Simulation summary

crystal & space group & theory & result \\
\hline
rhombohedral YNaSTe & R3m, no. 160 & optPBE-vdW & unit-cell volume (hexagonal axes, Z = 3) 336.4 Å³ \\
monoclinic Pu2I5 & C2/c, no. 15 & r²SCAN+U & volume of the conventional unit cell (Z = 4) 1088 Å³ \\
tetragonal Hf2Au & I4/mmm, no. 139 & r²SCAN+rVV10 & unit cell volume 120.3 Å³; number of formula units Z 2 \\
ZnCl2 & P42/nmc & rVV10 & unit-cell volume 144.6 Å³; number of formula units Z 2 \\
tetragonal TlBa5I4 & I4/m, no. 87 & r2SCAN & unit cell volume (Z = 2) 899.6 Å³; volume per atom 44.98 Å³ \\
hexagonal NdMg4Te5 & P-6m2, no. 187 & r²SCAN+rVV10 & conventional cell volume 272.4 Å³; number of atoms in the cell 10; volume per atom 27.24 Å³ \\
Fe3Ge & Pm-3m & r2SCAN & volume of the conventional unit cell 49.16 Å³; number of formula units Z 1 \\
SnPb2SSe2 & P-3m1 & TM & conventional cell volume 162.9 Å³; number of formula units Z 1 \\